r2SCAN+rVV10 run on Zr3HfSe2Te6 (P2/m), (010) in-plane biaxial strain of -2.4% finished: longest Te–X distance (X = first-shell neighbor) = 2.924 angstrom, lattice strain perpendicular to the (010) planes = 0.842 %
r2SCAN+D3(BJ) run on SnPtS2Te2 (P2/m), ε_[100] = -3.6%, uniaxial finished: longest Te–X distance (X = first-shell neighbor) = 2.849 angstrom, mean transverse normal strain = 0.599 %